Computed values

r2SCAN run on LiPd2AgH2 (Cmmm) finished: mean Bader charge (Li) = 0.87 e, mean Bader charge (Pd) = -0.27 e, mean Bader charge (Ag) = 0.02 e, mean Bader charge (H) = -0.18 e
r2SCAN run on monoclinic Nb4Ta2C3S3 (C2/c, No. 15) finished: states at Fermi level with spin-orbit coupling = 0.43 per eV per atom, cohesive energy with spin-orbit coupling = 6.91 eV/atom
r2SCAN run on cubic BiSn4Mg8 (Pm-3m, No. 221) finished: states at the Fermi level = 0.26 per eV per atom
r2SCAN+rVV10 run on monoclinic C14H16N6O4 (P21, No. 4) finished: energy above hull = 363 meV/atom, cohesive energy = 4.73 eV/atom, density = 1.47 g/cm³
the Boltzmann equation for a metal (r2SCAN, scaled by Ziman's formula, with PBEsol's spin-orbit correction) run on ScHf (Pmma), spin-orbit: if heavy finished: phonon-limited resistivity at 77 K by Ziman's formula = 13.93 μΩ cm
r2SCAN run on orthorhombic Cu5Y3 (Cmcm, No. 63) finished: states at the Fermi level = 0.62 per eV per atom
HSE06 run on orthorhombic strontium plumbate(010) (Pnma, No. 62), O-terminated, with Pb beneath, from the bulk band edges finished: surface ionization energy = 6.58 eV
r2SCAN run on monoclinic Al2KSbO6 (Cm, No. 8) finished: magnetic moment = 0.00 μB/atom
r2SCAN run on tetragonal Zn2NbTi9 (P4/mmm, No. 123), neutral titanium-site vacancy (site 1 of 4), 24-site supercell, all Δμ = 0 relative to the elemental phases finished: formation energy = 2.43 eV
r2SCAN run on Sc2AuAl3 (Pmm2) finished: mean Bader charge (Sc) = 1.46 e, mean Bader charge (Au) = -2.49 e, mean Bader charge (Al) = -0.15 e
r2SCAN run on Na in Au at 400 K finished: free energy of segregation to grain boundaries = -0.236 eV, segregation energy at the deepest site = -0.245 eV, volume added per dissolved atom = 1.019 Å³
r2SCAN run on VW (Pm-3m) finished: formation energy = -0.08 eV/atom
r2SCAN run on Ni3Ir/amorphous ZrO2 stack (remark: a learned potential made the glass) finished: work function of the parted electrode = 4.43 eV, unrelaxed work of separation = 2.12 J/m²
r2SCAN run on monoclinic HfGaF5 (C2/c, No. 15) finished: electron mass (along c) = 1.1 m_e, electron mass (normal to the bc plane) = 9.1 m_e, electron mass (along b) = 11 m_e
r2SCAN run on Co2Pt3Ni2 (I4mm), +2.4% uniaxial strain along [110] finished: magnetic moment = 0.93 μB/atom
r2SCAN+U run on triclinic Mn3CaNa2Si6O18 (P1, No. 1) finished: formation energy = -2.78 eV/atom